Simulation summary

Within HSE06, a (110) film of IrCo2Al (about 7 Å thick, with Ag for the outermost Al) is found to have a computed band gap of 0.0 eV.

Hole carriers in Ba1 O6 Sb2 (space group P-31m, trigonal) was studied in HSE06 + SOC, where its S at carrier concentration 1e+18 cm⁻³ and T = 900 K equals 896 μV K⁻¹, its S at carrier concentration 1e+19 cm⁻³ and T = 900 K equals 698 μV K⁻¹, its S at carrier concentration 1e+20 cm⁻³ and T = 900 K equals 500 μV K⁻¹ and its S at carrier concentration 1e+21 cm⁻³ and T = 900 K equals 301 μV K⁻¹.